First-principles data

Crystal, Symmetry, Method, "Unit cell volume (hexagonal axes, 9 atoms) [Å³]"
CNI, "R3m, No. 160", r2SCAN+rVV10, 223.9